Computed values

formula & symmetry & method & result \\
\hline
trigonal KNpCl6 & P-31c & r2SCAN+rVV10 & volume of the conventional unit cell (Z = 2) 492.2 Å³ \\
cubic TiV6Cr & Pm-3 & r²SCAN & volume of the unit cell (Z = 1) 110.3 Å³ \\
tetragonal ZrSiO4 & I4_1md & LDA & unit cell volume 242.1 Å³; number of formula units Z 4 \\
tetragonal Eu3Bi2S4F4 & I4/mmm & r2SCAN+rVV10 & unit-cell volume 523.9 Å³; number of formula units Z 2 \\